[r2SCAN + spin-orbit coupling] YbAgBi [P63mc, hexagonal] (remark: The undoped crystal's own electrons and holes change the coefficient by 10 μV/K or more up to 10²¹ per cm³ at 300 K, up to 10²¹ at 600 K and up to 10²¹ at 900 K, and the second set's often at heavier doping and lower temperature too. Those values, of which some even have their sign reversed, hang on the overlap, and on giving electrons and holes the same relaxation time. r2SCAN can close a real gap): undoped conductivity σ divided by scattering time τ at 300 K = 50 ×10¹⁸ per Ω m s, undoped conductivity σ divided by scattering time τ at 600 K = 86 ×10¹⁸ per Ω m s, undoped conductivity σ divided by scattering time τ at 900 K = 120 ×10¹⁸ per Ω m s
[r2SCAN+rVV10] SrCaHgP2 [Cmc21, orthorhombic]: average Sr Bader charge = 1.45 e, average Ca Bader charge = 1.41 e, average Hg Bader charge = -0.14 e, average P Bader charge = -1.36 e
[HSE] InGaZnO4 [P2/m], Zn on Ga's site next to a vacancy of Ga, an ordered alloy (remark: Zn_Ga–v_Ga(-4) may not be converged): transition level ε(3−/4−) measured from the VBM = 2.38 eV, transition level ε(3−/4−) measured down from the CBM = 0.61 eV
[r²SCAN] (221)-oriented LaCuO3 surface [Pm-3m, cubic], top layer a half-occupied layer of CuO2, then LaO, from the bulk band edges: VBM depth below vacuum = 5.27 eV
[r²SCAN] α-aluminium sulfide: mh* (ab plane) = 2.5 m0, hole effective mass along the c axis = 1.2 m0
[r²SCAN] SrMgB2O5 [P21/c], at 600 K: cubic force at classical thermal amplitudes (% of harmonic) = 19, four-phonon percentage of the total scattering rate of heat-carrying phonons = 24, coherences' conductivity κC as a percentage of total lattice thermal conductivity = 46
[r2SCAN + spin-orbit coupling] Ni3InN [Pm-3m] (remark: The undoped crystal's own electrons and holes change the coefficient by 10 μV/K or more up to 10²¹ per cm³ at 300 K, up to 10²¹ at 600 K and up to 10²¹ at 900 K, and the second set's often at heavier doping and lower temperature too. Those values hang on the overlap, and on giving electrons and holes the same relaxation time. r2SCAN can close a real gap. HSE06 gives these bands no gap): undoped conductivity σ divided by scattering time τ at 300 K = 180 ×10¹⁸ per Ω m s, undoped conductivity σ divided by scattering time τ at 600 K = 180 ×10¹⁸ per Ω m s, undoped conductivity σ divided by scattering time τ at 900 K = 180 ×10¹⁸ per Ω m s
[r²SCAN] Ti8CN7 [Fm-3m]: reflectivity (450 nm) = 22 %, reflectivity (550 nm) = 45 %, reflectivity (633 nm) = 79 %, reflectivity (650 nm) = 82 %
[r²SCAN] MgAgP [F-43m, cubic]: highest LO frequency of the IR-active modes = 328 1/cm
[HSE] Nb3VO8F4 [Pmm2]: calculated lowest direct band-gap energy E_dir = 3.195 eV
[HSE] HfTaNi4Si4 [Cmmm, orthorhombic], at 10 GPa: lowest zone-center optical phonon frequency (negative if imaginary) = 109.4 1/cm
[r²SCAN] W3MoO12 [Pmm2, orthorhombic], -0.5% biaxial strain in the (010) plane: cell length a = 5.284 Å, b-axis length = 10.67 Å, unit-cell parameter c = 3.959 Å, mass density = 6.245 g/cm3, avg. NN distance rNN = 1.820 Å, shortest Mo nearest-neighbour distance = 1.709 Å
[MS0] Ta2ZrS2Se4 [P3m1, trigonal]: reflectance at 589 nm = 25.44 %, n at 589 nm = 2.886, imaginary refractive index (589 nm) = 0.618, n at 193 nm = 2.194, imaginary refractive index (193 nm) = 2.007
[r²SCAN] Li4NpTa3N8 [R-3m, rhombohedral]: net magnetization = 0.12 μB per atom
[r²SCAN] Pd2AgAu3 [Fddd]: ρ × λ (worst axis) = 12.7 ×10⁻¹⁶ Ω m²
[r2SCANh] alpha-strontium hafnium selenide: ΔEf = -1.92 eV atom⁻¹